DFT results

Crystal; Symmetry; Method; Remark; Result
TaSiAs; P4/nmm; r2SCAN meta-GGA; -; total spin moment 0.00 μB/formula unit
CoPd2CuO; P4/mmm; r2SCAN meta-GGA; another spin order may be lower; magnetic moment 1.95 μB per formula unit
trigonal Li9AgCd2; P-3m1, no. 164; DFT (PBEsol); -; total magnetic moment per formula unit 0.00 μB
CsAgTe; I4/mmm; r2SCAN+rVV10; -; total magnetic moment per formula unit 0.00 μB
Rb2Na8O5; I4/mmm; DFT (PBE); -; net moment 0.00 μB/formula unit
tetragonal CsZr2TeS3; I4/mmm, no. 139; r2SCAN+rVV10; -; net magnetic moment 0.00 μB/formula unit
monoclinic MgVO(PO4); C2/c, no. 15; r2SCAN meta-GGA; -; total spin moment 0.00 μB per formula unit
monoclinic Fe2CoPdNi4; C2/m, no. 12; LDA (VWN); another spin order may be lower; magnetic moment 10.18 μB/formula unit
hexagonal MoReTe4; P-6m2, no. 187; WC; -; total magnetic moment per formula unit 0.34 μB
tetragonal RbCaH2F; P4/mmm, no. 123; r2SCAN+rVV10; -; magnetic moment per formula unit 0.00 μB
tetragonal Sc2MgHf; P4/mmm, no. 123; r2SCAN+rVV10; -; net moment per formula unit 0.00 μB
orthorhombic CaLaMn2O6; Pmn21, no. 31; r2SCAN+U; -; net magnetic moment 7.0 μB/formula unit